Compound; Space group; Method; Result
Ce1 Sb1 Zr2; Cmcm, no. 63; r2SCAN+rVV10; "unit cell volume (Z = 4) 426.4 Å³; volume per atom 26.65 Å³"
LiLuRhSb; F-43m; DFT (PBEsol); unit cell volume (16 atoms) 272.5 Å³
O6 Ru1 Sr2 Tl1; P21/c, no. 14; DFT (r2SCAN); "unit cell volume 272.6 Å³; number of atoms in the cell 20; volume per atom 13.63 Å³"
Cd1 Hg2 Te4 Zn1; Pmm2, no. 25; MACE-MPA-0+D3(BJ) (machine-learned potential); "unit cell volume 267.5 Å³; number of formula units Z 1; volume per atom 33.43 Å³"
Bi1 La1 O3; P21/m, no. 11; hybrid DFT (HSE06); "unit cell volume 167.0 Å³; number of atoms in the cell 10; volume per atom 16.70 Å³"
C2H7N4NaO2; Pnma, no. 62; r2SCAN+rVV10; "unit cell volume 553.6 Å³; number of atoms in the cell 64"
Al1 Bi1 In2 P2; P-3m1, no. 164; PET-MAD-S 1.6 (machine-learned potential); unit cell volume (6 atoms) 133.9 Å³
Ge2 O8 Si1 Zr1; Cmmm, no. 65; DFT (PBE); "unit cell volume 243.4 Å³; number of atoms in the cell 24; volume per atom 10.14 Å³"
ordered Hf0.5Ti0.5S2; C2/c, no. 15; rVV10; unit cell volume (24 atoms) 508.1 Å³
ordered LaP0.2Sb0.8; I4/mmm, no. 139; DFT (PBEsol); unit cell volume (20 atoms) 644.6 Å³
WTeO5; P21; DFT (r2SCAN); "unit cell volume 217.8 Å³; number of formula units Z 2; volume per atom 15.56 Å³"
palladium monotelluride; Cmcm, no. 63; hybrid DFT (HSE06); "unit cell volume 170.8 Å³; number of formula units Z 4"